r2SCAN meta-GGA gives Mg2Ag3Al (Cmmm) a distance to the convex hull of 11 meV/atom, a cohesive energy of 2.77 eV atom⁻¹, a density of states at the Fermi energy of 0.22 per eV per atom, a band-structure Sommerfeld coefficient γ<sub>band</sub> of 3.18 mJ/(mol K²) and a ρ<sub>calc</sub> of 6.40 g/cm3.
r2SCAN meta-GGA gives Fe<sub>2</sub>Co<sub>2</sub>Al (#166) a distance to the convex hull of 40 meV/atom, a cohesive energy of 4.76 eV atom⁻¹, a density of states at the Fermi energy of 0.41 per eV per atom, a band-structure Sommerfeld coefficient γ<sub>band</sub> of 4.80 mJ/(mol K²) and a ρ<sub>calc</sub> of 7.34 g/cm3.
r²SCAN+rVV10 gives Au<sub>5</sub>Ge<sub>2</sub>Te<sub>7</sub> (#5) a distance to the convex hull of 84 meV/atom, a cohesive energy of 3.19 eV atom⁻¹, a density of states at the Fermi energy of 0.27 per eV per atom, a band-structure Sommerfeld coefficient γ<sub>band</sub> of 9.0 mJ/(mol K²), a ρ<sub>calc</sub> of 8.06 g/cm3 and an E<sub>form</sub> (SOC) of 0.013 eV atom⁻¹.
r2SCAN meta-GGA gives Ni<sub>9</sub>Ge<sub>2</sub>As (#123) a distance to the convex hull of 20 meV/atom, a cohesive energy of 4.58 eV atom⁻¹, a density of states at the Fermi energy of 0.37 per eV per atom, a band-structure Sommerfeld coefficient γ<sub>band</sub> of 10.6 mJ/(mol K²) and a ρ<sub>calc</sub> of 9.36 g/cm3.